At the DFT-r2SCAN level, Sr2Os3B5 (C2) shows a volume of the conventional unit cell of 284.8 Å³, a number of formula units Z of 2 and a volume per atom of 14.24 Å³. According to RPBE, wurtzite MgTe (P63mc) has a volume of the conventional unit cell of 142.1 Å³ and a number of formula units Z of 2. At the DFT-PBEsol level, AuIn2BiSe2 (I-4m2) shows a volume of the conventional unit cell of 365.7 Å³ and a number of atoms in the cell of 12. According to TM, RuPt (Pm-3m) has a volume of the conventional unit cell of 29.26 Å³ and a number of formula units Z of 1. At the optB88-vdW level, Y3RuZn3Ge2 (P-62m) shows a volume of the conventional unit cell (Z = 1) of 179.3 Å³ and a volume per atom of 19.92 Å³. According to SevenNet-0 (machine-learned potential), V3Ga (Cmmm) has a volume of the conventional unit cell of 111.3 Å³ and a number of atoms in the cell of 8. At the rev-vdW-DF2 level, Sr3Ir (Cmcm) shows a volume of the conventional unit cell of 562.1 Å³ and a number of atoms in the cell of 16. According to DFT-PBE, Li2HN (R3m) has a volume of the conventional unit cell (hexagonal axes, 12 atoms) of 101.3 Å³. At the DFT-r2SCAN level, UCo2Ge2 (C2/m) shows a volume of the conventional unit cell (Z = 4) of 314.0 Å³. According to rev-vdW-DF2, Y3Fe5O12 (Ia-3d) has a volume of the conventional unit cell of 1875 Å³ and a number of formula units Z of 8. At the PET-MAD-S 1.6 (machine-learned potential) level, BaSr2Sc2S6 (I4mm) shows a volume of the conventional unit cell of 577.6 Å³, a number of atoms in the cell of 22 and a volume per atom of 26.26 Å³. At the DFT-PBEsol level, TiNbAlC (P63mc) shows a volume of the conventional unit cell (Z = 2) of 111.3 Å³ and a volume per atom of 13.92 Å³. At the DFT-PBEsol level, PtSeTe (P3m1) shows a volume of the conventional unit cell (3 atoms) of 65.44 Å³. According to DFT-r2SCAN, Tm5CuSi2 (Cmcm) has a volume of the conventional unit cell of 743.0 Å³, a number of formula units Z of 4 and a volume per atom of 23.22 Å³. At the EAM (force field) level, fcc Fe shows a volume of the conventional unit cell (4 atoms) of 47.77 Å³. At the DFT-PBEsol level, cubic Laves phase YAl2 shows a volume of the conventional unit cell of 475.9 Å³ and a number of formula units Z of 8.